Within r²SCAN, carbon at an interstitial site in β1-trinickel silicide is found to have a binding energy of one added C atom of -2.19 eV, a volume that one added C atom takes up of 9.4 Å³ and a change of the cell's net moment with one C atom added of 0.00 μB.